compound	symmetry	method	remark	total magnetic moment per formula unit [μ_B]
MnPtSn	P42/mmc	r2SCAN	another spin order may be lower	4.45
V3Re2Ru2Al	#166	r2SCAN	-	0.00
MnCoNi2	C2/m	LDA	another spin order may be lower	0.73
Li2GeO3	Cmc21	HSE06	-	0.00
InCrO2	#166	r2SCAN	other calculations of this phase find no net moment	3.0
InSbSe	#62	rev-vdW-DF2	-	0.00
BAsO4	#9	r2SCAN+rVV10	-	0.00
Cs3TlMo2(SO4)6	#147	r2SCAN+U	the magnetic order is undecided	6.00
MnGa2S2Se2	#1	LDA+U	other calculations of this phase find no net moment	5.00
Ba3Ca4Au4	Immm	r2SCAN+rVV10	-	0.00
AgNi4Se8	#216	r2SCAN	-	0.00
EuRh2H4	#88	r2SCAN	-	7.02
MnGe2F6	#72	r2SCAN+U	-	0.00
Rb4MoSe3S	#160	HSE06@PBE	another spin order may be lower	2.00
FePtPd3Ni3	#25	r2SCAN	another spin order may be lower	6.98
Re4Ni8Ga3Ge	R-3m	PBE	-	0.03
FeNiB2	#109	r2SCAN	-	0.00
LaRhS	#198	PBE	-	0.00
Li4TlBr5	I4/m	r2SCAN+rVV10	-	0.00
Cs2NaFeBr6	Fm-3m	HSE06	not the ground state	5.0
Fe(N2H4)(PO4)	Pccn	r2SCAN	-	0.00
CuCdHf2O6	#146	r2SCAN+rVV10	another spin order may be lower	1.0
K3LaSb2	#122	r2SCAN+rVV10	-	0.00
Lu3Ga2Al3O12 garnet	-	r2SCAN	-	0.00
TaCrCo2B2	#189	PBE	another spin order may be lower	2.05
Ti2NbSn	P42/mmc	r2SCAN+rVV10	-	1.70
Tl3NpBr2F6	#164	r2SCAN	-	2.00
spessartine (Mn3Al2Si3O12)	-	PBE0	in its own antiferromagnetic order	0.00
Rh2Si	#62	PBE+D3	-	0.00
TiCoIrAl	#47	LDA	doubtful: the run may have ended in a false, metastable or unconverged electronic or spin state	0.00
RbLi4Cl5	#82	HSE06	-	0.00
WNi4Os3	P-6m2	r2SCAN	-	2.03